DFT results

[DFT-r2SCAN] orthorhombic Sc₃Mn₂RhSi₃ [Amm2, #38]: N(E_F) = 0.45 per eV per atom
[SOGGA] hexagonal lithium niobite [P6₃/mmc, #194], under biaxial strain of +2% in the (10-10) plane, other dimensions fixed: total energy per atom referenced to zero strain = 8.094 meV/atom, mean biaxial stress (tension positive) = 7.246 GPa
[TM] trigonal BaMgAg₂Nb₂O₈ [P-3, #147]: electron effective mass = 0.58 m0
[DFT-r2SCAN] tetragonal GdYV₂O₈ [I-4m2, #119]: spontaneous magnetization = 0.50 T
[r²SCAN+U] cubic Ba₂FeUO₆ [Fm-3m, #225]: closest Fe–O contact distance = 2.04 Å, closest U–O contact distance = 2.15 Å, closest Ba–O contact distance = 2.96 Å
[DFT-r2SCAN] orthorhombic TaRu₂ [Pnma, #62]: orbital-resolved DOS at E_F for Ta 5d (eV⁻¹ per Ta atom) = 0.28, orbital-resolved DOS at E_F for Ru 4d (eV⁻¹ per Ru atom) = 0.68
[DFT-r2SCAN] cubic Cs₂NaGaBr₆ [Fm-3m, #225]: Hill-averaged shear modulus G_H = 11.57 GPa, VRH-averaged elastic modulus E = 29.05 GPa, elastic stiffness coefficient c11 = 37.25 GPa, elastic stiffness coefficient c12 = 11.11 GPa, elastic stiffness coefficient c44 = 10.66 GPa
[DFT-HSE06] Ga3AlSbP3 [Pm]: calculated VBM–CBM gap = 1.03 eV
[r²SCAN+rVV10 shifted to the HSE06 gap] monoclinic Rb₂TiSb₂Se₆ [C2/m, #12]: calculated onset–gap separation (E_onset − E_gap) = 0.04 eV, direct absorption onset at α = 10 μm⁻¹ = 1.10 eV, maximum theoretical PV efficiency for a 0.5-micrometer-thick absorber (direct absorption only) = 30.4 %
[r²SCAN+rVV10] rhombohedral Tl₃PbIn₃Br₈ [R-3m, #166]: avg. Bader vol. (Tl) = 33.0 Å³, avg. Bader vol. (Pb) = 25.4 Å³, avg. Bader vol. (In) = 31.8 Å³, avg. Bader vol. (Br) = 39.5 Å³
[r²SCAN+rVV10] Fm-3m Al(111) on R-3c Ti2O3(01-12), fit 2: interfacial work of separation = 1.46 J/m², shortest nearest-neighbor distance across the interface = 1.90 Å, contact potential difference Φ(Al) − Φ(Ti₂O₃) = 1.17 eV
[DFT-r2SCAN] silicon(001) covered by Y₅Si₃, with Te segregated at the interface: specific interfacial energy = -0.03 J/m²
[DFT-r2SCAN] InTaOBr2Cl2 [C2]: bandgap (r2SCAN, SOC not included) = 1.51 eV
[DFT-r2SCAN] orthorhombic SnCd₃Se₄ [Pmmm, #47]: theoretical density = 6.680 g cm⁻³, mean nearest-neighbour distance = 2.852 Å
[DFT-r2SCAN] hexagonal Zr₂ZnAl₃ [P6₃/mmc, #194]: ρ × λ (worst axis) = 26.2 ×10⁻¹⁶ Ω m², transport spin polarization P_t = -11 %
[DFT (LDA)] tetragonal MgPd₈ [I4/mmm, #139]: D(E) averaged from about 0.2 eV below to about 0.2 eV above E_F = 1.248 states/eV per atom
[r²SCAN+U] orthorhombic Sr₃AcMn₂O₈ [Amm2, #38]: cell volume per atom = 13.5 A^3/atom
[DFT-r2SCAN] Ru3Ir2NiAl2, (110) film, about 8 Å thick (on the ordered crystal's own axes), with Cu for the outermost Al: work function Φ = 4.99 eV
[r²SCAN with HSE06 band edges] monoclinic Be₂Sn₂As₃P [C2, #5], V_{P}, growth conditions giving the lowest defect formation energy: energy of formation for net charge +1 with the electron chemical potential at the VBM = 1.15 eV, energy of formation for net charge 0 with the electron chemical potential at the VBM = 1.59 eV, energy of formation for net charge -1 with the electron chemical potential at the VBM = 2.41 eV
[DFT-r2SCAN] orthorhombic La₂RhSi₃ [Fmmm, #69]: orbital-resolved DOS at E_F for La 5d (eV⁻¹ per La atom) = 0.35, orbital-resolved DOS at E_F for La 4f (eV⁻¹ per La atom) = 0.033, orbital-resolved DOS at E_F for Rh 4d (eV⁻¹ per Rh atom) = 0.18, orbital-resolved DOS at E_F for Si 3p (eV⁻¹ per Si atom) = 0.13
[PET-OMAD-S+D3(BJ) (machine-learned potential)] monoclinic WMo₂SSe₅ [Cm, #8], atomically thin sheet, 1L: cleavage energy = 0.88 J/m²
[HSE06, without spin-orbit coupling] ecandrewsite (zinc metatitanate): calculated energy gap of the cell's light-absorbing material = 4.74 eV [observed: band gap 3.1 eV]
[r²SCAN+U] Na2FeTcF8 [Cmmm]: spontaneous magnetization = 0.071 T
[DFT-r2SCAN] Na2ZnSi3O8 [P21]: electron effective mass = 0.49 m0
[r²SCAN+rVV10] tetragonal BaCoGe [P4/nmm, #129]: net magnetic moment μ = 0.00 μB per atom
[r²SCAN+rVV10] Np(HF2)F4 [C2/m]: number of electrons in occupied 6d states per Np atom = 1.2, normalized first moment of the occupied Np 6d projected density of states about the VBM = -4.83 eV, number of electrons in occupied 5f states per Np atom = 3.5, normalized first moment of the occupied Np 5f projected density of states about the VBM = -1.90 eV, number of electrons in occupied 1s states per H atom = 0.3, normalized first moment of the occupied H 1s projected density of states about the VBM = -8.15 eV
[HSE12] rhombohedral In₃Al₄P₄Sb₃ [R3m, #160] (remark: doubtful): calculated VBM–CBM gap = 0.35 eV
[DFT-r2SCAN] cubic HfNiZnAl [F-43m, #216]: number of electrons in occupied 5d states per Hf atom = 3.6, hafnium 5d band centre (filled states only, Fermi level at zero) = -3.12 eV, number of electrons in occupied 3d states per Ni atom = 8.9, nickel 3d band centre (filled states only, Fermi level at zero) = -2.41 eV, number of electrons in occupied 3d states per Zn atom = 9.9, zinc 3d band centre (filled states only, Fermi level at zero) = -8.37 eV
[r²SCAN+rVV10] monoclinic NaCa₂SbCl₈ [P2/m, #10]: average Bader charge of Na = 0.89 e, average Bader charge of Ca = 1.60 e, average Bader charge of Sb = 1.74 e, average Bader charge of Cl = -0.73 e
[r²SCAN+U] orthorhombic MgCoSiO₄ [Pnma, #62], at T = 300 K: median mean free path of heat carriers = 36 nm, median group velocity v_g of the heat carriers = 4.1 km/s, thermal-conductivity-weighted median phonon lifetime = 8.2 ps
[DFT-r2SCAN] rhombohedral Mg₁₂Ga₆Al [R-3, #148]: number of electrons in occupied 4s states per Ga atom = 1.6, gallium 4s band centre (filled states only, Fermi level at zero) = -5.90 eV, number of electrons in occupied 4p states per Ga atom = 2.9, gallium 4p band centre (filled states only, Fermi level at zero) = -2.92 eV, number of electrons in occupied 3p states per Al atom = 3.5, aluminum 3p band centre (filled states only, Fermi level at zero) = -2.52 eV
[DFT-HSE06] orthorhombic Nb₅Mo [Cmmm, #65], under uniaxial strain of -3.6% in the [010] direction, other dimensions fixed: calculated VBM–CBM gap = 0.00 eV